Computed values

When Au3ZnGa2 (space group Pmmn) is calculated with r2SCAN, the stiffness coefficient c44 is 47.0 GPa, the stiffness coefficient c55 is 48.2 GPa and the stiffness coefficient c66 is 45.2 GPa.
We ran r2SCAN on a (110)-oriented slab of Cs2CrF6 (≈13 Å thick, F → Br substitution at the outermost F sites) and found that its magnetic moment is 0.2 μB/atom.
We ran r2SCAN on Zr3Ni4As4 (space group I-42m) and found that its energy above the convex hull is 73 meV/atom, its cohesive energy is 5.11 eV/atom and its density is 7.01 g cm⁻³.
When a native O interstitial in TiSnO3 (space group P2_1/m) is calculated with r2SCAN+rVV10 with HSE06 band edges, the (0/-2) level relative to the valence band maximum is 1.68 eV and the (0/-2) level's depth below the conduction band minimum is 1.41 eV.
We ran r2SCAN+rVV10 on the (11-1) surface of Al2(SO4)(OH)3Cl·6H2O (space group C2/c) (ending in O (out of OH2) over H, 2 H (out of OH2) and H) and found that its energy of occupied surface states above the valence band maximum is 0.87 eV and its mean of the two principal surface stresses (tension positive) is 0.8 N/m.
When W3Mo (space group Pm-3n) is calculated with LDA (VWN) (remark: doubtful), the DOS near EF (about ±0.2 eV) is 0.444 states/eV per atom.
When Mg3Si2As4 (space group C2/c) is calculated with r2SCAN, the effective mass of holes at 12° to the c-axis is 0.32 m₀, the effective hole mass parallel to b is 0.74 m₀ and the effective mass of holes at 12° to the bc-plane normal is 3.2 m₀.
When a N atom occupying a S lattice site in cinnabar (mercuric sulfide) (space group P3_221) is calculated with r2SCAN+rVV10 with HSE06 band edges, the (+2/+1) level relative to the valence band maximum is 0.56 eV, the (+2/+1) level's depth below the conduction band minimum is 1.66 eV, the (+1/0) level relative to the valence band maximum is 0.96 eV, the (+1/0) level's depth below the conduction band minimum is 1.25 eV, the (0/-1) level relative to the valence band maximum is 0.98 eV and the (0/-1) level's depth below the conduction band minimum is 1.23 eV.
When Sr6CoRh3 (space group P6_3/mcm) is calculated with r2SCAN, the magnetic moment is 0.0 μB/atom.
When a Cd vacancy in Cu2CdSnTe2S2 (space group Fmm2) (in the growth environment that most promotes this defect) is calculated with r2SCAN+rVV10 with HSE06 band edges, the E_form (EF at midgap) is 0.89 eV.
When Li2Ni3F8 (space group C2/m) is calculated with Meep, on r2SCAN+U with the gap of HSE06, the 193 nm extinction ratio as a wire-grid polarizer is 0.4 dB and the wire-grid polarizer transmittance at 193 nm is 94 %.
We ran r2SCAN+rVV10 on tetragonal Th2N2Te(101)/tetragonal ZrSiO4(100) and found that its work of separation is 0.89 J m⁻², its minimum interfacial distance is 1.99 Å and its interface dipole potential step ΔV is -1.95 eV.
When YAlSe3 (space group R3m) (bands: hse06, direction: fastest, kelvin: 300, field: 100, length: 50) is calculated with ensemble Monte Carlo (on r2SCAN's valleys corrected by HSE06), the peak electron drift velocity is 1.39 10⁷ cm/s, the electric field to reach 90% of the maximum electron drift velocity is 50 kV/cm, the drop in electron drift velocity from its peak to its value at twice the peak field is 9 %, the v_drift (electrons, F = 100 kV/cm) is 1.35 10⁷ cm/s, the average electron energy at 100 kV/cm is 0.280 eV and the average electron transit velocity for the first 50 nm traveled in a 100 kV/cm field is 1.76 10⁷ cm/s.
We ran r2SCAN+rVV10 on the (100) face of barium cobaltite (BaCoO3) (space group Cmcm) (film thickness 8.5 Å) and found that its DOS near EF (about ±0.2 eV) is 0.179 states/eV per atom, its spin polarisation in the vicinity of the Fermi level is 47.38 % and its maximum local spin moment is 1.966 μ_B.
When Sc2SiO4(CO3) (space group P-1) is calculated with r2SCAN, the hole effective mass along a direction 25° from [110] is 3.0 m₀, the effective mass of holes at 17° to the c-axis is 11 m₀ and the hole effective mass along a direction 8° from [1−10] is 19 m₀.
When Ti2SnO6 (space group Pbcn) is calculated with r2SCAN, the modulus of elasticity in shear is 96 GPa and the modulus of elasticity in tension is 252 GPa.